According to r²SCAN+rVV10, the Ti3B4 (001) (Immm)/CaPtO3 (011) (Cmcm) interface has a d_min (film–substrate) of 1.77 Å and a dipole potential step across the interface of -1.53 eV.

At the r²SCAN+rVV10 level, the TaSi2 (0001) (P6_422)/AlInAs2 (100) (P-4m2) [zincblende (110)] interface shows a d_min (film–substrate) of 2.39 Å and a dipole potential step across the interface of -0.40 eV.

At the r²SCAN+rVV10 level, the YSi (001) (Cmcm)/MgAl2O4 (110) (Fd-3m) interface shows a d_min (film–substrate) of 2.16 Å and a dipole potential step across the interface of 0.09 eV.

At the r²SCAN+rVV10 level, the PtGe2 (010) (Pnnm)/CuCrO2 (1-102) (R-3m) interface shows a d_min (film–substrate) of 1.91 Å and a dipole potential step across the interface of 0.58 eV.

At the r²SCAN+rVV10 level, the FeSn (10-10) (P6/mmm)/TiO2 (101) (P4_2/mnm) interface shows a d_min (film–substrate) of 1.96 Å and a dipole potential step across the interface of -0.187 eV.

According to r²SCAN+rVV10, the MoTe2 (001) (P2_1/m)/Cu2MgSiSe4 (110) (Pmn2_1) interface has a d_min (film–substrate) of 3.06 Å and a dipole potential step across the interface of -0.401 eV.

At the r²SCAN+rVV10 level, the Au (111) (Fm-3m)/Si3Ge (210) (P-4m2) [diamond structure (310)] interface, fit 2 shows a d_min (film–substrate) of 2.38 Å and a dipole potential step across the interface of 0.446 eV.

According to r²SCAN+rVV10, the V2AlC (0001) (P6_3/mmc)/Si2N2O (010) (Cmc2_1) interface has a d_min (film–substrate) of 2.11 Å and a dipole potential step across the interface of -0.01 eV.

According to r²SCAN+rVV10, P-62m Pd2Si(10-10) on P-3m1 SrZn2As2(0001) has a d_min (film–substrate) of 2.49 Å and a dipole potential step across the interface of 0.37 eV.

According to r²SCAN+rVV10, Pnma NiGe(001) on Pna21 MgSiN2(010) has a d_min (film–substrate) of 1.89 Å and a dipole potential step across the interface of 0.73 eV.

According to r²SCAN+rVV10, the Si (111) (Fd-3m)/La2O3 (0001) (P-3m1) interface has a d_min (film–substrate) of 1.71 Å.

According to r²SCAN+rVV10, the NbAs2 (001) (C2/m)/InGaAs2 (112) (P-4m2) [zincblende (110)] interface has a d_min (film–substrate) of 2.54 Å and a dipole potential step across the interface of -0.55 eV.

At the r²SCAN+rVV10 level, Pm-3m ScPt3(100) on Pmc21 InGaN2(100) [wurtzite (11-20)] shows a d_min (film–substrate) of 2.05 Å and a dipole potential step across the interface of 0.13 eV.

At the r²SCAN+rVV10 level, the V (110) (Im-3m)/HfSe2 (0001) (P-3m1) interface shows a d_min (film–substrate) of 2.41 Å and a dipole potential step across the interface of 0.0362 eV.

At the r²SCAN+rVV10 level, the HfH2 (101) (I4/mmm)/SrS2 (112) (I4/mcm) interface shows a d_min (film–substrate) of 2.33 Å and a dipole potential step across the interface of 0.90 eV.

At the r²SCAN+rVV10 level, Pm-3m LaB6(111) on Pnma BaCO3(100) shows a d_min (film–substrate) of 2.41 Å and a dipole potential step across the interface of 0.53 eV.

According to r²SCAN+rVV10, P63/mmc Ti2AlN(10-10) on R-3m MgCN2(01-12) has a d_min (film–substrate) of 2.18 Å and a dipole potential step across the interface of 1.16 eV.

According to r²SCAN+rVV10, the Mo2N (001) (I4_1/amd)/Zn2SnO4 (001) (Imma) [spinel (100)] interface has a d_min (film–substrate) of 2.10 Å and a dipole potential step across the interface of 0.00975 eV.

At the r²SCAN+rVV10 level, the Pt (100) (Fm-3m)/SrO (100) (Fm-3m) interface shows a d_min (film–substrate) of 2.07 Å and a dipole potential step across the interface of 3.10 eV.

According to r²SCAN+rVV10, the Al (110) (Fm-3m)/ZnS (110) (F-43m) interface has a d_min (film–substrate) of 2.31 Å and a dipole potential step across the interface of -0.39 eV.

According to r²SCAN+rVV10, the TiH2 (101) (I4/mmm)/AlGaN2 (100) (Pmc2_1) [wurtzite (11-20)] interface, fit 4 has a d_min (film–substrate) of 2.01 Å and a dipole potential step across the interface of -0.291 eV.

According to r²SCAN+rVV10, the ThP (100) (Fm-3m)/OsAs2 (010) (Pnnm) interface has a d_min (film–substrate) of 2.88 Å and a dipole potential step across the interface of -2.01 eV.

At the r²SCAN+rVV10 level, the TaP (101) (I4_1md)/Bi2O2S (110) (Pnnm) interface shows a d_min (film–substrate) of 1.85 Å and a dipole potential step across the interface of 0.834 eV.

At the r²SCAN+rVV10 level, the Pd (110) (Fm-3m)/SiGe (110) (F-43m) interface shows a d_min (film–substrate) of 2.31 Å and a dipole potential step across the interface of -0.11 eV.

According to r²SCAN+rVV10, the LuPd (100) (Pm-3m)/ZrGeO4 (001) (I4_1/a) interface has a d_min (film–substrate) of 2.15 Å and a dipole potential step across the interface of 0.00 eV.